First-principles data

At the PET-MAD-S 1.6+D3(BJ) (machine-learned potential) level, Rb2PdC2 (No. 164) shows a conventional cell volume of 127.9 Å³ and a number of atoms in the cell of 5.
According to MACE-MPA-0 (machine-learned potential), Ti3Ni3CdSi2 (No. 38) has a conventional cell volume of 253.2 Å³ and a number of formula units Z of 2.
According to vdW-DF-cx, PZT 50/50 (Pb2ZrTiO6) (No. 99) has a unit-cell volume of 135.7 Å³ and a number of atoms in the cell of 10.
At the r2SCAN level, LiTc3Pd2 (No. 187) shows a unit cell volume of 85.08 Å³ and a number of formula units Z of 1.